Simulation summary

Q: What does r²SCAN+rVV10 give for BaNiNpSe3 [Cmcm]?
A: The formation energy is -1.63 eV/atom.

Task: estimate the r²SCAN+U+rVV10 result for the (001) surface of Bi3CuO5 [P21/m].
Answer: specific surface energy 0.24 J/m2

Task: estimate the isotropic Eliashberg theory in r²SCAN result for B1 ZrN.
Answer: superconducting T$_{c}$ within the isotropic approximation to Eliashberg theory 13.6 K
In the lab, ZrN (Fm-3m) shows a superconducting temperature of 10.7 K (NaCl structure, approximate).

Task: estimate the r2SCAN meta-GGA result for CuBS$_{2}$ [Pmc2$_{1}$, #26].
Answer: ε$_{∞}$ (r2SCAN) 7.55

Task: estimate the r2SCAN meta-GGA result for the (110) face of YPd [Cmcm, #63] (terminated by Y over Pd).
Answer: out-of-plane displacement of outer yttrium atoms (positive away from the slab centre) -0.17 Å

Task: estimate the r²SCAN+rVV10 shifted to the HSE06 gap result for ScPu$_{2}$Br$_{6}$ [C2/m, #12].
Answer: refractive index in the long-wavelength limit 3.47, high-frequency dielectric constant 12.0, birefringence Δn at long wavelengths 2.054, birefringence at 589 nm 1.226 and direct-transition absorption onset at α = 1 × 10⁴ cm⁻¹ 0.89 eV

Task: estimate the r2SCAN meta-GGA result for CoRuAg3Cu3 [P2/m].
Answer: magnetic moment per atom 0.37 Bohr magnetons per atom

Task: estimate the r2SCAN meta-GGA result for Mg$_{5}$Ga$_{4}$Sn [P4/mmm, #123].
Answer: imaginary part of the dielectric constant due to interband transitions at 3 eV 8.5 and imaginary part of the dielectric constant due to interband transitions at 5 eV 2.0

Task: estimate the r2SCAN meta-GGA result for MgPd12Al3 [P4/mmm].
Answer: mean Bader charge on magnesium atoms 1.62 e, mean Bader charge on palladium atoms -0.57 e and mean Bader charge on aluminum atoms 1.76 e

Task: estimate the r²SCAN+rVV10 result for CsMnUS3 [Cmcm].
Answer: mean Bader charge on cesium atoms 0.81 e, mean Bader charge on manganese atoms 1.02 e, mean Bader charge on uranium atoms 1.94 e and mean Bader charge on sulfur atoms -1.26 e

Q: What does r2SCAN meta-GGA give for Nb$_{3}$Rh [Pm$\bar{3}$n, #223]?
A: The ρ(300 K) for 8 nm × 8 nm wire from r2SCAN is 45.2 μΩ-cm.

Q: What does HSE06 hybrid DFT give for LaNiF5 [C2/c]?
A: The calculated smallest direct band-gap energy E$_{g}$,dir is 6.39 eV.